rhombohedral ZnCu2Ba (space group R3m) was studied in r2SCAN, where its V/N equals 22 Å^3/atom. Within r²SCAN+U, a cubic Sn3MnBa4O12(110) slab (space group Im-3m) (terminated by a half layer of O, with Ba2MnSnO2 beneath, from the bulk band edges) is found to have an E_vac − E_VBM of 6.2 eV. Within r2SCAN, La3Rh2Au4 (space group C2/m) is found to have an enthalpy of formation of -0.7 eV per atom. Within r²SCAN with HSE06 band edges, a Zr dopant on a Sc site (Zr_Sc) in orthorhombic HfScCuS4 (space group Imma) (at the defect's most favorable μ limit) (remark: further charges may be stable; Its formation energy is below zero at every Fermi level, so either the crystal takes up this defect in bulk, or a competing phase that would limit it isn't listed) is found to have a formation energy (EF = Eg/2) of -0.59 eV.